Calculated properties

## Zr2CoAu3 [P4mm], on the lattice of Zr2PdAu3
DFT-PBEsol results
density of states within about 0.2 eV of the Fermi level: 0.529 states/eV per atom
spin polarisation near the Fermi level: -9.08 %
largest spin moment on one atom: 0.927 μB

## Cu2HgSiS4 [I-42m], electrons
HSE06 + spin-orbit coupling results
Seebeck coefficient at 600 K (doping 1e+18 per cm³): -396 μV/K
Seebeck coefficient at 600 K (doping 1e+19 per cm³): -208 μV/K
Seebeck coefficient at 600 K (doping 1e+20 per cm³): -82 μV/K

## orthorhombic TiTa2Pt [Ama2]
DFT (r2SCAN) results
reflectance (450 nm): 64 %
reflectance (550 nm): 67 %
reflectance (633 nm): 66 %
reflectance (650 nm): 66 %

## MnFe9CoPt [I4/mmm], I4/mmm order with 100% unlike pairs
MACE-MPA-0 (machine-learned potential) results
bulk modulus: 179 GPa